Crystal  Symmetry  Functional  Result
zinc-blende SnC  -  PET-MAD-S 1.6 (machine-learned potential)  unit cell volume (8 atoms) 128.8 Å³
MgCd5Te6  C2/m  r²SCAN  unit cell volume 677.8 Å³; number of atoms in the cell 24